r²SCAN run on tetragonal Mn₂Fe (I4/mmm, no. 139) finished: distance between nearest iron atoms = 2.67 Å, distance between nearest manganese atoms = 2.67 Å
r²SCAN run on K2AcIO6 (Fm-3m) finished: nearest-neighbour bond length d(I–O) = 1.88 Å, nearest-neighbour bond length d(Ac–O) = 2.44 Å, nearest-neighbour bond length d(K–O) = 3.07 Å
r²SCAN run on monoclinic Ba₈RhPt₂Zn (P2/m, no. 10) finished: nearest-neighbour bond length d(Ba–Rh) = 3.06 Å, nearest-neighbour bond length d(Ba–Pt) = 3.14 Å, nearest-neighbour bond length d(Ba–Zn) = 3.34 Å
r²SCAN run on IrAsS (Pca21) finished: nearest-neighbour bond length d(As–S) = 2.31 Å, nearest-neighbour bond length d(Ir–S) = 2.41 Å
r2SCAN+rVV10 run on tetragonal In₂SnSe₄ (P4̄2m, no. 111) finished: nearest-neighbour bond length d(In–Se) = 2.61 Å, nearest-neighbour bond length d(Sn–Se) = 2.88 Å
r²SCAN run on tetragonal LaIrPtSi₂ (P4/nmm, no. 129) finished: nearest-neighbour bond length d(Ir–Si) = 2.45 Å, nearest-neighbour bond length d(Pt–Si) = 2.45 Å, nearest-neighbour bond length d(La–Pt) = 3.22 Å
r²SCAN run on CeEuCo4Si4 (P4/mmm) finished: nearest-neighbour bond length d(Co–Si) = 2.27 Å, nearest-neighbour bond length d(Ce–Co) = 3.10 Å, nearest-neighbour bond length d(Eu–Si) = 3.12 Å
r²SCAN run on hexagonal PuAl₃ (P6₃/mmc, no. 194) finished: distance between nearest aluminum atoms = 2.79 Å, nearest-neighbour bond length d(Pu–Al) = 3.00 Å
r2SCAN+U+rVV10 run on monoclinic MnPuCl₅ (C2/c, no. 15) finished: nearest-neighbour bond length d(Mn–Cl) = 2.37 Å, nearest-neighbour bond length d(Pu–Cl) = 2.71 Å
r²SCAN run on tetragonal YPd₇Te₂ (I4/mmm, no. 139) finished: nearest-neighbour bond length d(Pd–Te) = 2.68 Å, distance between nearest palladium atoms = 2.90 Å, nearest-neighbour bond length d(Y–Pd) = 2.90 Å
r2SCAN+rVV10 run on monoclinic CsBi (P2₁/c, no. 14) finished: distance between nearest bismuth atoms = 3.02 Å, nearest-neighbour bond length d(Cs–Bi) = 3.84 Å
r2SCAN+rVV10 run on orthorhombic KNiUTe₃ (Cmcm, no. 63) finished: nearest-neighbour bond length d(Ni–Te) = 2.58 Å, nearest-neighbour bond length d(U–Te) = 3.01 Å, nearest-neighbour bond length d(K–Te) = 3.49 Å
r²SCAN run on monoclinic Ba₂Cu₃O₆ (P2/m, no. 10) finished: nearest-neighbour bond length d(Cu–O) = 1.81 Å, nearest-neighbour bond length d(Ba–O) = 2.64 Å
r²SCAN run on tetragonal YNi₄B₂ (P4₂/mnm, no. 136) finished: nearest-neighbour bond length d(Ni–B) = 2.12 Å, nearest-neighbour bond length d(Y–B) = 2.64 Å
r²SCAN run on tetragonal La₆Co₁₃Bi (I4/mcm, no. 140) finished: distance between nearest cobalt atoms = 2.37 Å, nearest-neighbour bond length d(La–Co) = 3.00 Å, nearest-neighbour bond length d(La–Bi) = 3.45 Å
r²SCAN run on orthorhombic Na₂Pb₂(CO₃)₃ (Amm2, no. 38) finished: nearest-neighbour bond length d(C–O) = 1.28 Å, nearest-neighbour bond length d(Na–O) = 2.37 Å, nearest-neighbour bond length d(Pb–O) = 2.55 Å
r²SCAN run on Ti2Mn2Rh2GeSi (P-4m2) finished: nearest-neighbour bond length d(Rh–Si) = 2.54 Å, nearest-neighbour bond length d(Ti–Mn) = 2.54 Å, nearest-neighbour bond length d(Ti–Rh) = 2.54 Å, nearest-neighbour bond length d(Mn–Ge) = 2.57 Å
r2SCAN+rVV10 run on triclinic C₂₀H₁₈N₄NiO₆ (P1̄, no. 2) finished: nearest-neighbour bond length d(N–Ni) = 2.04 Å
r²SCAN run on TiV2Ru3 (P4/mmm) finished: nearest-neighbour bond length d(V–Ru) = 2.60 Å, nearest-neighbour bond length d(Ti–Ru) = 2.63 Å
r²SCAN run on monoclinic KFePd₃O₈ (Cm, no. 8) finished: nearest-neighbour bond length d(Fe–O) = 1.91 Å, nearest-neighbour bond length d(Pd–O) = 1.96 Å, nearest-neighbour bond length d(K–O) = 2.87 Å
r²SCAN run on monoclinic EuSn(AsO₄)₂ (C2/m, no. 12) finished: nearest-neighbour bond length d(As–O) = 1.66 Å, nearest-neighbour bond length d(Sn–O) = 2.02 Å, nearest-neighbour bond length d(Eu–O) = 2.51 Å
r²SCAN run on triclinic K₇NaZn₂O₆ (P1̄, no. 2) finished: nearest-neighbour bond length d(Zn–O) = 1.88 Å, nearest-neighbour bond length d(Na–O) = 2.31 Å, nearest-neighbour bond length d(K–O) = 2.55 Å
r2SCAN+U run on orthorhombic CsNiAcF₆ (Imma, no. 74) finished: nearest-neighbour bond length d(Ni–F) = 2.00 Å, nearest-neighbour bond length d(Ac–F) = 2.44 Å, nearest-neighbour bond length d(Cs–F) = 3.03 Å
r²SCAN run on tetragonal V₂PdGa (P4/mmm, no. 123) finished: nearest-neighbour bond length d(Pd–Ga) = 2.58 Å, distance between nearest vanadium atoms = 2.58 Å
r²SCAN run on monoclinic SrCu₂Zn₂ (C2/c, no. 15) finished: nearest-neighbour bond length d(Cu–Zn) = 2.41 Å, nearest-neighbour bond length d(Sr–Cu) = 3.11 Å
r2SCAN+rVV10 run on Na2UGeTe4 (P2/m) finished: nearest-neighbour bond length d(Ge–Te) = 3.01 Å, nearest-neighbour bond length d(U–Te) = 3.02 Å, nearest-neighbour bond length d(Na–Te) = 3.19 Å
r²SCAN run on monoclinic Mg₃Pt₇ (C2/m, no. 12) finished: nearest-neighbour bond length d(Mg–Pt) = 2.71 Å
r2SCAN+U run on tetragonal CsRbFeF₆ (I4̄m2, no. 119) finished: nearest-neighbour bond length d(Fe–F) = 1.77 Å, nearest-neighbour bond length d(Cs–F) = 3.09 Å, nearest-neighbour bond length d(Rb–F) = 3.09 Å
r2SCAN+rVV10 run on SrCoGa (P4/nmm) finished: nearest-neighbour bond length d(Co–Ga) = 2.46 Å, nearest-neighbour bond length d(Sr–Co) = 3.13 Å
r²SCAN run on orthorhombic Sc₅Rh₂Ga₅ (Immm, no. 71) finished: nearest-neighbour bond length d(Rh–Ga) = 2.50 Å, distance between nearest gallium atoms = 2.53 Å, nearest-neighbour bond length d(Sc–Rh) = 2.77 Å
r²SCAN run on monoclinic Sc₈RhPt₂ (C2/m, no. 12) finished: nearest-neighbour bond length d(Sc–Pt) = 2.66 Å, nearest-neighbour bond length d(Sc–Rh) = 2.74 Å
r²SCAN run on Sc2NbNi9 (P4/mmm) finished: nearest-neighbour bond length d(Nb–Ni) = 2.54 Å, distance between nearest nickel atoms = 2.54 Å, nearest-neighbour bond length d(Sc–Ni) = 2.57 Å